When gadolinium silver oxide (Gd$_{2}$AgO$_{4}$) (space group Cmce, no. 64) is calculated with r²SCAN, the mean atomic volume is 14.1 Å³ per atom. When the Mg-Ta-Zr compound MgTa$_{2}$Zr (space group P4mm, no. 99) is calculated with GGA-PBEsol, the mean atomic volume is 19.4 Å³ per atom. When 3R-MoS2 (space group R3m) is calculated with r²SCAN, the temperature derivative of the valence band maximum energy at 300 K without thermal expansion is 0.00 meV/K, the zero-point shift ΔE$_{VBM}$ without lattice expansion is 2 meV and the phonon-induced shift of the valence band top at T = 300 K in a fixed cell is 2 meV. When TlSrSCl (space group R3m, no. 160) is calculated with r2SCAN+rVV10, the energy cost of exfoliation per unit area (ΔE$_{exf}$) is 19.4 meV/Å^2, the energy cost per atom of exfoliating a layer is 76 meV atom⁻¹, the exfoliation energy of the unrelaxed monolayer is 24.3 meV/Å^2 and the exfoliation energy E$_{exf}$ referenced to a more stable stacking sequence is 19.9 meV/Å^2.